DFT results

1. LuAuOS [Cmme]: MACE-MPA-0+D3(BJ) (machine-learned potential) unit cell volume 254.5 Å³, number of atoms in the cell 16
2. sodium tantalate (NaTaO3) [Fd-3m]: GGA-PBEsol unit cell volume 1129 Å³, number of formula units Z 16, volume per atom 14.12 Å³